| Compound | Symmetry | Case | Functional | Remark | Result | lab value |
|---|---|---|---|---|---|---|
| orthorhombic CaRbCsBrI3 | Imm2 | - | LDA | - | theoretical direct band gap 3.824 eV | - |
| PbSe2 | Pbcn | - | HSE06 | - | theoretical direct band gap 0.861 eV; median energy of optical transitions 3.447 eV | - |
| rhombohedral TiBaF6 | R-3m | - | r2SCAN+D3(BJ) | - | theoretical direct band gap 5.174 eV | - |
| monoclinic ZrNaPO5 | C2/c | (001)-plane biaxial strain: +3.6% | HSE06 | - | theoretical direct band gap 5.864 eV; median energy of optical transitions 11.73 eV | - |
| trigonal ZnMg2S3 | P-3m1 | constrained to the Mg2ZnSe3 lattice | AM05 | - | theoretical direct band gap 1.884 eV | - |
| trigonal Al4Ga3InN8 | P3m1 | uniaxial [0001] strain of +0.75% | r2SCAN | - | theoretical direct band gap 1.681 eV | - |
| orthorhombic GaKH2 (001) | Cmcm | thickness t = 13.5 Å | HISS | - | theoretical direct band gap 0.558 eV | - |
| cubic VAlO4 | F-43m | (001) in-plane biaxial strain of +2%, no out-of-plane cell relaxation | r2SCAN-L | - | theoretical direct band gap 3.390 eV | - |
| monoclinic RbHS (010) | P21/m | thickness t = 20.2 Å | r2SCAN | - | theoretical direct band gap 3.540 eV | - |
| orthorhombic Zn3Cd2S4Se (010) | Imm2 | thickness t = 7.9 Å | HSE06 | - | theoretical direct band gap 2.511 eV | - |
| InAl3AsSb3 | Cm | +3% biaxial strain in the (001) plane, other dimensions held | PBEsol | doubtful: the gap is so narrow that the bands may be crossed or inverted | theoretical direct band gap 0.096 eV | - |
| wurtzite AlSb | - | (0001)-plane biaxial strain: -0.75% | HSE06 | - | theoretical direct band gap 1.728 eV | AlSb (F-43m): smallest direct gap 2.22 eV (single crystal, 300 K, p-type, electroreflectance) |